crystal	space group	method	minimum Cu–Cu interatomic distance [Å]	NN Cu–Sb separation [Å]	NN Y–Cu separation [Å]
Y2Cu2Sb	P4/mbm	r²SCAN	2.43	2.87	2.95